First-principles data

| crystal | space group | system | functional | remark | result |
|---|---|---|---|---|---|
| Ti2MoNi | Fm-3m | on the lattice of Ti2MoAl | r²SCAN | - | mean distance to the nearest neighbour 2.745 Å; mean distance from the Ni site to its 8 nearest neighbours 2.745 Å |
| amorphous Ta$_2$O$_5$ | - | B in an interstitial position, mean over sites, Fermi level at the valence band's top, against α-rhombohedral B | r²SCAN | the same calculation in HSE06 failed its lab check; a learned potential made the glass | formation energy (charge +3) -8.51 eV; formation energy (charge +2) -5.13 eV; formation energy (charge +1) -1.71 eV |
| Ti$_2$RhAl | F$\bar{4}$3m, No. 216 | - | r²SCAN | - | interband ε2 (3 eV) 18; interband ε2 (5 eV) 8.5 |
| K3Tl3PtO8 | R-3m | - | r²SCAN | - | field gradient Vzz (K) -4.27 ×10²¹ V/m²; field gradient's asymmetry (K) 0.10; quadrupole coupling size (K) 6.22 MHz; highest NQR line (K) 3.12 MHz; field gradient Vzz (Tl) 24.7 ×10²¹ V/m²; field gradient's asymmetry (Tl) 0.11 |
| Sc$_2$TiCu$_3$ | Cmmm, No. 65 | - | MACE-MPA-0 (machine-learned potential) | - | lowest optical phonon at the zone centre (negative if imaginary) 45.22 cm⁻¹ |
| CePH | P6$_3$/mmc, No. 194 | - | r²SCAN | - | mean Bader basin volume (Ce) 18.1 Å³; mean Bader basin volume (P) 23.9 Å³; mean Bader basin volume (H) 6.6 Å³ |
| Tl$_3$Ac$_2$NpTe$_6$ | C2/m, No. 12 | - | r2SCAN+rVV10 | - | energy above hull 21 meV/atom; cohesive energy 4.11 eV/atom; density 7.45 g/cm³ |
| P3121 Te(10-10) on Ama2 Sr2GeSe4(100) | - | - | r2SCAN+rVV10 | - | work of separation 0.40 J/m²; shortest distance across 3.33 Å; interface dipole 0.49 eV |
| TiPd$_8$Zn$_2$ | C2/m, No. 12 | - | r²SCAN | - | mean Bader charge (Ti) 1.60 e; mean Bader charge (Pd) -0.33 e; mean Bader charge (Zn) 0.51 e |
| La$_8$NiGa$_2$ | C2/m, No. 12 | - | r²SCAN | - | states at the Fermi level per eV per atom of its element (La 5d) 0.78; states at the Fermi level per eV per atom of its element (La 4f) 0.096; states at the Fermi level per eV per atom of its element (Ni 3d) 0.43; states at the Fermi level per eV per atom of its element (Ga 4s) 0.023; states at the Fermi level per eV per atom of its element (Ga 4p) 0.23 |
| Co2MnSiO6 | P21/c | - | r2SCAN+U | - | formation energy -1.99 eV per atom |
| Ti$_5$Ge$_4$ | Pnma, No. 62 | - | r²SCAN | - | electrons per atom (filled shells, Ti 3d) 3.0; band centre from the Fermi level (filled shells, Ti 3d) -1.75 eV; electrons per atom (filled shells, Ge 4s) 1.4; band centre from the Fermi level (filled shells, Ge 4s) -9.20 eV; electrons per atom (filled shells, Ge 4p) 3.1; band centre from the Fermi level (filled shells, Ge 4p) -3.22 eV |